Simulation summary

With rev-vdW-DF2, we obtain for TaWS3Se (P3m1) a unit cell volume (6 atoms) of 115.6 Å³.
With r²SCAN, we obtain for Ba2Au3Ga4Si (P-4m2) a unit cell volume (10 atoms) of 224.7 Å³.
With GGA-PBEsol, we obtain for tetragonal La<sub>3</sub>Sb<sub>2</sub>Se<sub>3</sub> (P4/nmm, #129) a cell volume V (Z = 2) of 436.3 Å³ and a volume per atom of 27.27 Å³.
Calculations on TiNi6Si (P4/mmm) with r²SCAN yield a volume of the conventional unit cell (8 atoms) of 87.30 Å³.
With GGA-PBEsol, we obtain for cubic Ni<sub>2</sub>ZnTi (Fm-3m, #225) a cell volume V of 194.0 Å³ and a number of atoms in the cell of 16.
With r²SCAN, we obtain for tetragonal Be<sub>6</sub>Al<sub>6</sub>C<sub>3</sub>Se<sub>5</sub>S<sub>4</sub> (P-4m2, #115) a volume of the conventional unit cell of 380.9 Å³ and a number of formula units Z of 1.
With r²SCAN, we obtain for TaVC (P3m1) a cell volume of 37.08 Å³ and a number of formula units Z of 1.
With r²SCAN, we obtain for orthorhombic Ce<sub>2</sub>O(AsO<sub>4</sub>)<sub>2</sub> (Cmce, #64) a cell volume V (Z = 4) of 876.2 Å³.
With PET-MAD-S 1.6 (machine-learned potential), we obtain for orthorhombic MgCdHg<sub>2</sub>S<sub>4</sub> (Pmm2, #25) a cell volume V of 200.4 Å³ and a number of formula units Z of 1.
With r²SCAN, we obtain for trigonal RhAuGa<sub>3</sub> (P3m1, #156) a cell volume of 83.10 Å³, a number of formula units Z of 1 and a volume per atom of 16.62 Å³.
With MACE-MPA-0 (machine-learned potential), we obtain for NaSr4Ta3O12 (Im-3m) a unit cell volume (40 atoms) of 554.5 Å³ and a volume per atom of 13.86 Å³.
With r²SCAN, we obtain for orthorhombic CoAuSn<sub>8</sub> (C222, #21) a unit cell volume (Z = 2) of 474.2 Å³.
Calculations on tetragonal Sc<sub>2</sub>Zn (I4/mmm, #139) with vdW-DF3-opt2 yield a cell volume (Z = 2) of 121.9 Å³.
Calculations on Al2InGaN4 (Amm2) with HSE yield a volume of the unit cell of 189.0 Å³ and a number of atoms in the cell of 16.
Calculations on Sc3ZnO (Cmcm) with MACE-MPA-0 (machine-learned potential) yield a unit cell volume of 337.2 Å³ and a number of formula units Z of 4.
Calculations on orthorhombic ScSnF<sub>5</sub> (Immm, #71) with r²SCAN yield a volume of the unit cell (Z = 2) of 242.1 Å³ and a volume per atom of 17.29 Å³.
Calculations on cubic double perovskite Cs<sub>2</sub>InBiCl<sub>6</sub> with r²SCAN+SOC yield a volume of the conventional unit cell (40 atoms) of 1408 Å³.
With GGA-PBEsol, we obtain for monoclinic InGa<sub>5</sub>N<sub>6</sub> (Cm, #8) a unit-cell volume (Z = 2) of 287.9 Å³.
Calculations on orthorhombic Sr<sub>3</sub>PdP<sub>4</sub> (Immm, #71) with r²SCAN yield a unit-cell volume (16 atoms) of 393.4 Å³.
Calculations on AgF2 (C2/c) with r²SCAN yield a unit cell volume of 184.9 Å³, a number of atoms in the cell of 12 and a volume per atom of 15.41 Å³.
With SevenNet-0 (machine-learned potential), we obtain for monoclinic La<sub>2</sub>PtAuAl<sub>6</sub> (Cm, #8) a conventional cell volume (Z = 2) of 416.2 Å³ and a volume per atom of 20.81 Å³.
Calculations on cubic RbKBr<sub>2</sub> (Fm-3m, #225) with HSE yield a unit-cell volume of 548.6 Å³, a number of formula units Z of 4 and a volume per atom of 34.29 Å³.
Calculations on cubic EuZn<sub>13</sub> (Fm-3c, #226) with r²SCAN yield a conventional cell volume (112 atoms) of 1747 Å³.
With r²SCAN+rVV10, we obtain for Cu2Mo2O5 (Pmma) a volume of the unit cell (Z = 8) of 912.2 Å³.
With GGA-PBEsol, we obtain for Sc5SiSe4S (C2/m) a unit-cell volume of 457.2 Å³ and a number of atoms in the cell of 22.
With GGA-PBEsol, we obtain for hexagonal Ti<sub>3</sub>WC<sub>4</sub> (P6<sub>3</sub>/mmc, #194) a cell volume V of 158.7 Å³, a number of atoms in the cell of 16 and a volume per atom of 9.920 Å³.
Calculations on monoclinic Co<sub>4</sub>MnS<sub>8</sub> (C2/m, #12) with r²SCAN yield a cell volume of 405.3 Å³ and a number of atoms in the cell of 26.
With HSE, we obtain for orthorhombic Sc<sub>2</sub>TiO<sub>5</sub> (Pnma, #62) a cell volume (32 atoms) of 354.9 Å³.
Calculations on monoclinic CdHgZn<sub>2</sub>Te<sub>3</sub>Se (Pm, #6) with r²SCAN yield a conventional cell volume (8 atoms) of 241.2 Å³.
With SCAN, we obtain for W2RuCu (P4/mmm) a unit cell volume of 55.89 Å³ and a number of formula units Z of 1.
With GGA-PBEsol, we obtain for cubic CoCuAl<sub>2</sub> (Fm-3m, #225) a conventional cell volume of 192.5 Å³, a number of atoms in the cell of 16 and a volume per atom of 12.03 Å³.
Calculations on WNb2 (P-3m1) with GGA-PBE yield a cell volume V of 51.79 Å³ and a number of atoms in the cell of 3.